Computed values

YPSe₃S (P-1, #2), at 600 K by r2SCAN+rVV10 -> 100 × F_cubic/F_harmonic at classical thermal displacements 24, % of heat-carrying phonon scattering from 4ph processes 13, Wigner coherence term as a percentage of total κ_L 13
Cu₂MgSiSeS₃ (Cm, #8), at 300 K by DFT (r2SCAN) -> 100 × F_cubic/F_harmonic at classical thermal displacements 20, % of heat-carrying phonon scattering from 4ph processes 12, Wigner coherence term as a percentage of total κ_L 3
SrYAgSe₃ (P2₁/m, #11), at 600 K by r2SCAN+rVV10 -> 100 × F_cubic/F_harmonic at classical thermal displacements 29, % of heat-carrying phonon scattering from 4ph processes 16, Wigner coherence term as a percentage of total κ_L 28
HfZr2Se6 (P-3m1), at 300 K by r2SCAN+rVV10 -> 100 × F_cubic/F_harmonic at classical thermal displacements 18, % of heat-carrying phonon scattering from 4ph processes 6, Wigner coherence term as a percentage of total κ_L 2
InAlAs₂ (R3m, #160), at 600 K by r2SCAN+rVV10 -> 100 × F_cubic/F_harmonic at classical thermal displacements 24, % of heat-carrying phonon scattering from 4ph processes 23, Wigner coherence term as a percentage of total κ_L 1
Ba₂RuH₆ (Fm-3m, #225), at 300 K by DFT (r2SCAN) -> 100 × F_cubic/F_harmonic at classical thermal displacements 19
Ca₃Se₂S (Immm, #71), at 600 K by r2SCAN+rVV10 -> 100 × F_cubic/F_harmonic at classical thermal displacements 24, % of heat-carrying phonon scattering from 4ph processes 15, Wigner coherence term as a percentage of total κ_L 4
ZnSiAsP (Cc), at 300 K by DFT (r2SCAN) -> 100 × F_cubic/F_harmonic at classical thermal displacements 16, % of heat-carrying phonon scattering from 4ph processes 6, Wigner coherence term as a percentage of total κ_L 0.00
Ca₃Mn₂Si₄O₁₄ (C2/c, #15), at 300 K by r2SCAN+U -> 100 × F_cubic/F_harmonic at classical thermal displacements 14, % of heat-carrying phonon scattering from 4ph processes 18, Wigner coherence term as a percentage of total κ_L 37
InCrSbO₆ (P4₂nm, #102), at 600 K by r2SCAN+U -> 100 × F_cubic/F_harmonic at classical thermal displacements 20, % of heat-carrying phonon scattering from 4ph processes 6, Wigner coherence term as a percentage of total κ_L 12
MgInGaS₄ (I-4, #82), at 300 K by DFT (r2SCAN) -> 100 × F_cubic/F_harmonic at classical thermal displacements 19, % of heat-carrying phonon scattering from 4ph processes 7, Wigner coherence term as a percentage of total κ_L 1